Calculated properties

## HfSeHI [Cm]
r2SCAN+D3(BJ) results
volume of the conventional unit cell: 163.9 Å³
number of formula units Z: 2

## Rb9Rh2O9 [C2/m]
r2SCAN results
volume of the conventional unit cell: 845.2 Å³
number of atoms in the cell: 40

## MgZnCdGe3As6 [P1]
HSE12s results
volume of the conventional unit cell: 290.2 Å³
number of formula units Z: 1

## In3GaAlP2As3 [Cm]
r2SCAN results
volume of the conventional unit cell: 498.2 Å³
number of formula units Z: 2
volume per atom: 24.91 Å³

## cubic BAs
rev-vdW-DF2 results
volume of the conventional unit cell: 111.3 Å³
number of formula units Z: 4

## pre-perovskite PbTiO3 [I4/m]
SevenNet-l3i5 (machine-learned potential) results
volume of the conventional unit cell (40 atoms): 614.7 Å³

## ZrNbSi [I4/mmm]
PBEsol results
volume of the conventional unit cell (Z = 4): 211.9 Å³

## Mg4PtCu3 [P4/mmm]
r2SCAN results
volume of the conventional unit cell: 122.2 Å³
number of atoms in the cell: 8